DFT (r2SCAN) predicts that Hf3Zn2Al3 in Cmcm has an interband contribution to ε2 at 0.5 eV of 76, an interband contribution to ε2 at 0.75 eV of 41, an interband contribution to ε2 at 1 eV of 33, an interband contribution to ε2 at 1.25 eV of 30, an interband contribution to ε2 at 1.5 eV of 23 and an interband contribution to ε2 at 2 eV of 18.